Simulation summary

Formula	Symmetry	Theory	Result
Ca3SiS	P3m1	PBEsol	volume of the conventional unit cell 137.2 Å³; number of atoms in the cell 5; volume per atom 27.44 Å³
Mg3IrAu2	P4/mmm	MACE-MPA-0 (machine-learned potential)	unit cell volume (Z = 1) 101.1 Å³
ZrTiMoLi	F-43m	PET-MAD-S 1.6 (machine-learned potential)	volume of the conventional unit cell (16 atoms) 272.5 Å³
Y3ScSi3	Cmcm	r2SCAN	cell volume V (28 atoms) 622.4 Å³; volume per atom 22.23 Å³
LiRuO3	R-3c	PBEsol	unit cell volume (hexagonal axes, Z = 6) 286.4 Å³
NaCl-type CdTe	-	HSE06	unit cell volume 224.1 Å³; number of formula units Z 4
SrMgSe2	R3m	PET-MAD-S 1.6 (machine-learned potential)	unit cell volume (hexagonal axes, Z = 3) 305.3 Å³; volume per atom 25.44 Å³
CsK2Rb2F5	C2/m	r2SCAN	unit-cell volume 437.0 Å³; number of formula units Z 2